Simulation summary

MgHgTe2 in I-42d, temperature: 300 by derived from AMSET without the carriers' screening of phonons (r²SCAN's bands fitted to HSE06's, with spin-orbit coupling), and from the phonons' Boltzmann equation (r²SCAN+rVV10) -> p-type zT_max at 600 K with κ_lat extrapolated from 300 K 0.895